formula & space group & case & method & phononic part of the thermal conductivity [W/(m·K)] & k_L (no isotope scattering) [W/(m·K)] & lattice thermal conductivity at a crystallite size of 100 nm [W/(m·K)] & phonon thermal diffusivity [mm²/s] & isochoric heat capacity per unit volume [MJ/(m³ K)] & anharmonic phonon linewidth as a percentage of phonon frequency (weighted by heat capacity) \\
\hline
titanium oxybromide (TiOBr) & #59 & at 300 K & r2SCAN+U+rVV10 & 9.1 & 9.2 & 6.5 & 4.9 & 1.86 & 1.8 \\